{"compound": "TaCu₂KS₄", "space_group": "Ama2, orthorhombic", "method": "r²SCAN", "a-axis hole mass mh,a [m₀]": 0.74, "c-axis hole mass mh,c [m₀]": 4.1, "effective mass of holes in the b direction [m₀]": 6.7}
{"compound": "ScYO₂S", "space_group": "P4mm, tetragonal", "method": "r²SCAN", "modulus of rigidity (G) [GPa]": 38.7, "tensile modulus [GPa]": 104, "Poisson's ratio ν": 0.34, "density [g/cm^3]": 3.86, "bulk modulus under hydrostatic loading [GPa]": 106, "universal anisotropy": 2.9}
{"compound": "NpCu₂NaCl₈", "space_group": "P-1, triclinic", "method": "r²SCAN+rVV10", "energy above the convex hull [meV/atom]": 39, "cohesive energy [eV per atom]": 3.63, "density [g/cm^3]": 3.71, "formation enthalpy with spin-orbit coupling [eV per atom]": -1.563}
{"compound": "TaWAs2", "space_group": "Imm2", "method": "r²SCAN+SOC", "formation energy per atom [eV per atom]": -0.25}